Calculated properties

- monoclinic BaMo2TeO9: DFT (r2SCAN) phonon cut-off frequency ν_max 946 cm⁻¹, maximum ωLO(Γ) 946 cm⁻¹, average phonon frequency 365 cm⁻¹, equivalent Debye temperature for the first phonon frequency moment 701 K, largest gap in the phonon spectrum 65 cm⁻¹, ZPVE 68.0 meV/atom
- monoclinic zinc tungsten oxide: DFT (r2SCAN) phonon cut-off frequency ν_max 912 cm⁻¹, average phonon frequency 378 cm⁻¹, equivalent Debye temperature for the first phonon frequency moment 726 K, largest gap in the phonon spectrum 0 cm⁻¹, ZPVE 70.3 meV/atom, cv at 298 K 0.356 J/(g K)
- Zr2S (Pnnm): DFT (r2SCAN) phonon cut-off frequency ν_max 337 cm⁻¹, average phonon frequency 202 cm⁻¹, equivalent Debye temperature for the first phonon frequency moment 388 K, largest gap in the phonon spectrum 29 cm⁻¹, ZPVE 37.6 meV/atom, cv at 298 K 0.320 J/(g K)
- UH4C8O6 (P-1): r2SCAN+rVV10 phonon cut-off frequency ν_max 3205 cm⁻¹, average phonon frequency 883 cm⁻¹, equivalent Debye temperature for the first phonon frequency moment 1693 K, largest gap in the phonon spectrum 1544 cm⁻¹, ZPVE 164.2 meV/atom, cv at 298 K 0.510 J/(g K)